Calculated properties

compound; space group; functional; remark; highest Γ-point phonon frequency [cm⁻¹]
CaAu3Ni2; P6/mmm, no. 191; PBEsol; without LO-TO splitting; 266